Simulation summary

[r²SCAN] Ba3Br2O4Te in No. 38: net magnetic moment = 0.00 μB/atom
[revPBE] Fe2GaMn in No. 225 (remark: in its own antiferromagnetic order): net magnetic moment = 0.00 μB/atom